Simulation summary

formula & symmetry & functional & theoretical onset above band gap [eV] & onset of direct absorption at 10 per μm [eV] & direct absorption at 589 nm [per μm] & efficiency of an ideal solar cell 0.5 μm thick by direct absorption [%] \\
\hline
barium palladium tin oxide (Ba$_{3}$PdSn$_{2}$O$_{9}$) & #164 & r²SCAN shifted to the HSE06 gap & 0.14 & 2.79 & 4.8 & 23.0 \\
rubidium indium tin chloride (RbIn$_{2}$Sn$_{2}$Cl$_{7}$) & #44 & r²SCAN+rVV10 shifted to the HSE06 gap & 0.01 & 2.75 & 0.00 & 14.9 \\